Task: estimate the BEEF-vdW result for GaTa$_{2}$W$_{3}$ (Cmmm, no. 65).
Answer: unit cell volume (Z = 2) 199.6 Å³

Q: What does DFT-HSE06 give for B2 AuMg (Pm-3m)?
A: The volume of the unit cell (2 atoms) is 35.40 Å³.